We ran r²SCAN+rVV10 on monoclinic TbBrCl<sub>2</sub> [No. 12] and found that its hole DOS effective mass is 1.9 m_0, its hole effective density of states (Nv) at 300 K is 6.6e+19 cm⁻³ and its splitting of the top two valence bands is 0.09 eV. When tetragonal Ca<sub>2</sub>Au<sub>3</sub>Zn<sub>4</sub>Al [No. 115] is calculated with r²SCAN, the colour parameter L* is 89, the CIELAB a* is -1, the b* is 6 and the C* (CIELAB color) is 6. When the Si–Si complex (Si<sub>As</sub>–Si<sub>Ga</sub>) in zinc-blende gallium arsenide [No. 216] is calculated with HSE (remark: shallow levels aren't counted), the only stable charge state is 0 e. When tetragonal BaSrCa<sub>2</sub>Rh [No. 123] is calculated with r²SCAN, the NN Ca–Rh separation is 2.87 Å, the NN Sr–Rh separation is 2.98 Å and the NN Ba–Sr separation is 4.06 Å.